Calculated properties

| formula | symmetry | method | formation energy [eV/atom] |
|---|---|---|---|
| PoTe | Fm-3m, #225 | r2SCAN+rVV10 | 0.02 |
| Mn6Au2Sn | Fmmm | DFT-r2SCAN | -0.16 |
| Cs2SnBiAs | C2/m, #12 | DFT-r2SCAN | -0.51 |
| NaAcSb2 | P2_1/m, #11 | r2SCAN+rVV10 | -0.95 |